HSE06 gives a substitutional Ho impurity at the Sn site in HfSnS3 (No. 62) (remark: 4f levels left out) a transition level above valence band (+1/0) of 1.65 eV and a transition level below conduction band (+1/0) of 0.02 eV.